Calculations on rhombohedral MnSe (R-3m) with PBEsol+U yield a cell volume V (hexagonal axes, 6 atoms) of 122.1 Å³.
With PET-OMat-S (machine-learned potential), we obtain for rhombohedral B7P3As2Sb2 (R3m) a cell volume V (hexagonal axes, 42 atoms) of 598.3 Å³ and a volume per atom of 14.25 Å³.
With PET-OMat-S (machine-learned potential), we obtain for hexagonal TaWC2 (P-6m2) a cell volume V of 50.65 Å³, a number of atoms in the cell of 4 and a volume per atom of 12.66 Å³.
With PET-MAD-S 1.6 (machine-learned potential), we obtain for triclinic SrHfSe3 (P-1) a cell volume V of 282.1 Å³ and a number of formula units Z of 2.
With HSE06, we obtain for monoclinic LiBa2AgB2S6 (P2_1/c) a cell volume V of 1150 Å³ and a number of atoms in the cell of 48.
Calculations on rhombohedral CdCl2 (R-3m) with HSE06+D3 yield a cell volume V (hexagonal axes, Z = 3) of 219.3 Å³ and a volume per atom of 24.37 Å³.
With AM05, we obtain for orthorhombic AuAg (Pmma) a cell volume V (4 atoms) of 68.41 Å³.
With HSE06, we obtain for In2Ga2NSb3 (P3m1) a cell volume V (8 atoms) of 213.7 Å³.
With r2SCAN, we obtain for orthorhombic Zr3AlN (Cmcm) a cell volume V of 349.9 Å³ and a number of formula units Z of 4.
Calculations on monoclinic C12H16N2O4 (P2_1/c) with r2SCAN+rVV10 yield a cell volume V of 559.0 Å³ and a number of formula units Z of 2.
With r2SCAN+rVV10, we obtain for orthorhombic NaZr2Te6 (Pmm2) a cell volume V (9 atoms) of 273.2 Å³ and a volume per atom of 30.35 Å³.
With rev-vdW-DF2, we obtain for vacancy-ordered double perovskite Cs2SnI6 a cell volume V (Z = 4) of 1568 Å³.
Calculations on tetragonal BaTiO3 (P4mm) with PBEsol+U yield a cell volume V of 63.29 Å³ and a number of atoms in the cell of 5.
With PET-OMAD-S (machine-learned potential), we obtain for In2GaAlP4 (Cm) a cell volume V (16 atoms) of 364.6 Å³.
Calculations on rhombohedral Sc6ReO12 (R-3) with r2SCAN yield a cell volume V (hexagonal axes) of 644.7 Å³ and a number of formula units Z of 3.
With HSE06, we obtain for tetragonal K2BaO2 (I-42d) a cell volume V (Z = 4) of 462.4 Å³.
Calculations on cubic PdSb (F-43m) with PBEsol yield a cell volume V of 207.1 Å³, a number of atoms in the cell of 8 and a volume per atom of 25.89 Å³.
With r2SCAN, we obtain for delafossite PtCoO2 a cell volume V (hexagonal axes) of 123.3 Å³ and a number of formula units Z of 3.
With PBEsol, we obtain for δ-WN a cell volume V (Z = 1) of 20.20 Å³ and a volume per atom of 10.10 Å³.
With PBEsol, we obtain for cubic CaLiScIn (F-43m) a cell volume V of 383.3 Å³ and a number of formula units Z of 4.
With LDA, we obtain for antifluorite K2O (Fm-3m) a cell volume V of 236.3 Å³, a number of atoms in the cell of 12 and a volume per atom of 19.69 Å³.
With vdW-DF-cx, we obtain for cubic BaCuGe (P2_13) a cell volume V of 293.8 Å³ and a number of formula units Z of 4.
With PBEsol, we obtain for hexagonal KBC (P6_3/mmc) a cell volume V of 68.21 Å³, a number of formula units Z of 2 and a volume per atom of 11.37 Å³.
With r2SCAN+rVV10, we obtain for RbKBe2Cl6 (C2/c) a cell volume V of 1136 Å³, a number of atoms in the cell of 40 and a volume per atom of 28.39 Å³.
With PBE+D2, we obtain for 1T-NbSe2 (P-3m1) a cell volume V (3 atoms) of 65.84 Å³.
Calculations on orthorhombic NaCaI3 (Pnma) with r2SCAN+rVV10 yield a cell volume V (20 atoms) of 737.6 Å³.
Calculations on monoclinic BSF (Cm) with rev-vdW-DF2 yield a cell volume V (Z = 2) of 106.6 Å³ and a volume per atom of 17.76 Å³.
Calculations on tetragonal Sr6BiS2ClF10 (I4mm) with r2SCAN+rVV10 yield a cell volume V (Z = 2) of 732.8 Å³ and a volume per atom of 18.32 Å³.
Calculations on cubic SiTe2 (Fd-3m) with SCAN yield a cell volume V (Z = 16) of 1300 Å³.
With PBEsol, we obtain for orthorhombic Rh2CuAl (Pmm2) a cell volume V (Z = 1) of 52.35 Å³.
With MACE-MPA-0 (machine-learned potential), we obtain for orthorhombic TiCuNi3Al (Amm2) a cell volume V of 146.7 Å³, a number of atoms in the cell of 12 and a volume per atom of 12.23 Å³.
With r2SCAN+rVV10, we obtain for monoclinic Rb3ScCr2Se6 (C2/m) a cell volume V (Z = 2) of 607.2 Å³.